{"compound": "Pt3Cu4Au", "space_group": "I4/mmm", "method": "r²SCAN", "energy above the convex hull [meV atom⁻¹]": 13, "cohesion energy [eV/atom]": 4.65, "Fermi-level density of states [per eV per atom]": 0.36, "unenhanced Sommerfeld coefficient γ [mJ/(mol K²)]": 6.72, "ρ [g/cm³]": 15.71, "formation energy E_f calculated with spin–orbit coupling (SOC) [eV/atom]": -0.138}
{"compound": "Mn3Sn2Se2", "space_group": "R-3m", "method": "r²SCAN", "energy above the convex hull [meV atom⁻¹]": 238, "cohesion energy [eV/atom]": 3.35, "Fermi-level density of states [per eV per atom]": 0.43, "unenhanced Sommerfeld coefficient γ [mJ/(mol K²)]": 7.14, "ρ [g/cm³]": 6.46, "formation energy E_f calculated with spin–orbit coupling (SOC) [eV/atom]": -0.312}
{"compound": "Sc4ON", "space_group": "Imma", "method": "r²SCAN", "energy above the convex hull [meV atom⁻¹]": 85, "cohesion energy [eV/atom]": 5.72, "Fermi-level density of states [per eV per atom]": 0.68, "unenhanced Sommerfeld coefficient γ [mJ/(mol K²)]": 9.60, "ρ [g/cm³]": 3.71}
{"compound": "Ta4MoFe", "space_group": "P4/mmm", "method": "r²SCAN", "energy above the convex hull [meV atom⁻¹]": 17, "cohesion energy [eV/atom]": 7.12, "Fermi-level density of states [per eV per atom]": 0.57, "unenhanced Sommerfeld coefficient γ [mJ/(mol K²)]": 8.04, "ρ [g/cm³]": 14.8, "formation energy E_f calculated with spin–orbit coupling (SOC) [eV/atom]": -0.108}
{"compound": "BaRu6O12", "space_group": "P4/n", "method": "r²SCAN", "energy above the convex hull [meV atom⁻¹]": 13, "cohesion energy [eV/atom]": 5.26, "Fermi-level density of states [per eV per atom]": 0.30, "unenhanced Sommerfeld coefficient γ [mJ/(mol K²)]": 13.3, "ρ [g/cm³]": 6.73}
{"compound": "Ce4Pu3O12", "space_group": "P-1", "method": "r2SCAN+U", "energy above the convex hull [meV atom⁻¹]": 0.0, "Fermi-level density of states [per eV per atom]": 1.05, "unenhanced Sommerfeld coefficient γ [mJ/(mol K²)]": 46.7, "ρ [g/cm³]": 8.38, "DOS at the Fermi level (SOC included) [per eV per atom]": 0.98}
{"compound": "La2RuB10", "space_group": "Pbam", "method": "r²SCAN", "energy above the convex hull [meV atom⁻¹]": 0.0, "cohesion energy [eV/atom]": 6.47, "Fermi-level density of states [per eV per atom]": 0.09, "unenhanced Sommerfeld coefficient γ [mJ/(mol K²)]": 2.9, "ρ [g/cm³]": 5.70}
{"compound": "Pd3HgH", "space_group": "Pm-3m", "method": "r²SCAN", "energy above the convex hull [meV atom⁻¹]": 0.0, "cohesion energy [eV/atom]": 3.22, "Fermi-level density of states [per eV per atom]": 0.61, "unenhanced Sommerfeld coefficient γ [mJ/(mol K²)]": 7.25, "ρ [g/cm³]": 12.95, "formation energy E_f calculated with spin–orbit coupling (SOC) [eV/atom]": -0.210}
{"compound": "Sc3Co2Zn9", "space_group": "Immm", "method": "r²SCAN", "energy above the convex hull [meV atom⁻¹]": 57, "cohesion energy [eV/atom]": 2.74, "Fermi-level density of states [per eV per atom]": 0.53, "unenhanced Sommerfeld coefficient γ [mJ/(mol K²)]": 17.5, "ρ [g/cm³]": 6.48}
{"compound": "WPt6In", "space_group": "P4/mmm", "method": "r²SCAN", "energy above the convex hull [meV atom⁻¹]": 31, "cohesion energy [eV/atom]": 5.90, "Fermi-level density of states [per eV per atom]": 0.49, "unenhanced Sommerfeld coefficient γ [mJ/(mol K²)]": 9.20, "ρ [g/cm³]": 19.34, "formation energy E_f calculated with spin–orbit coupling (SOC) [eV/atom]": -0.316}
{"compound": "CrFe2Ir3", "space_group": "Cmmm", "method": "r²SCAN", "energy above the convex hull [meV atom⁻¹]": 23, "cohesion energy [eV/atom]": 5.89, "Fermi-level density of states [per eV per atom]": 0.56, "unenhanced Sommerfeld coefficient γ [mJ/(mol K²)]": 7.92, "ρ [g/cm³]": 15.33, "formation energy E_f calculated with spin–orbit coupling (SOC) [eV/atom]": -0.195}
{"compound": "BaMn2C2", "space_group": "I4/mmm", "method": "r²SCAN", "energy above the convex hull [meV atom⁻¹]": 43, "cohesion energy [eV/atom]": 4.81, "Fermi-level density of states [per eV per atom]": 0.22, "unenhanced Sommerfeld coefficient γ [mJ/(mol K²)]": 2.60, "ρ [g/cm³]": 5.89}
{"compound": "Li2HgPb", "space_group": "P4/mmm", "method": "r²SCAN", "energy above the convex hull [meV atom⁻¹]": 5, "cohesion energy [eV/atom]": 1.95, "Fermi-level density of states [per eV per atom]": 0.30, "unenhanced Sommerfeld coefficient γ [mJ/(mol K²)]": 2.80, "ρ [g/cm³]": 8.73, "formation energy E_f calculated with spin–orbit coupling (SOC) [eV/atom]": -0.374}
{"compound": "YCo2Ge2", "space_group": "P4/nmm", "method": "r²SCAN", "energy above the convex hull [meV atom⁻¹]": 73, "cohesion energy [eV/atom]": 4.75, "Fermi-level density of states [per eV per atom]": 0.60, "unenhanced Sommerfeld coefficient γ [mJ/(mol K²)]": 7.10, "ρ [g/cm³]": 7.42}
{"compound": "Ag3MnBr7", "space_group": "Cm", "method": "r2SCAN+U+rVV10", "energy above the convex hull [meV atom⁻¹]": 88, "Fermi-level density of states [per eV per atom]": 0.54, "unenhanced Sommerfeld coefficient γ [mJ/(mol K²)]": 14.0, "ρ [g/cm³]": 4.80}
{"compound": "GdCBr", "space_group": "C2/m", "method": "r2SCAN+rVV10", "energy above the convex hull [meV atom⁻¹]": 0.0, "cohesion energy [eV/atom]": 5.76, "Fermi-level density of states [per eV per atom]": 0.28, "unenhanced Sommerfeld coefficient γ [mJ/(mol K²)]": 1.98, "ρ [g/cm³]": 6.23}